## CrVO4-type InPO4 (Cmcm), In vacancy
r2SCAN with HSE06 band edges results
remark: further charges may be stable
ZPL energy for electron capture by the -2 charge state: 1.50 eV
Franck-Condon shift d_FC for capture of an electron by a center of charge -2: 1.50 eV
avg. phonon energy (e⁻ capture at q = -2): 98 meV
Huang–Rhys factor (lower bound) for electron capture in the -2 charge state: 15.3
classical nonradiative multiphonon (NMP) barrier for electron capture in charge state -2: 0.00 eV